Calculated properties

| crystal | space group | method | volume scaling exponent of the magnetic moment | bulk modulus (K) [GPa] |
|---|---|---|---|---|
| FeMnY2Si2 | No. 115 | DFT (r2SCAN) | 0.86 | 87.0 |
| Fe7Co | Immm | DFT (r2SCAN) | 0.51 | 185 |